Computed values

CrPa₄O₁₀ (space group P-1) by r²SCAN -> partial DOS of Cr 3d states at EF per eV and Cr atom 0.036, partial DOS of Pa 6d states at EF per eV and Pa atom 0.048, partial DOS of Pa 5f states at EF per eV and Pa atom 1.16, partial DOS of O 2p states at EF per eV and O atom 0.016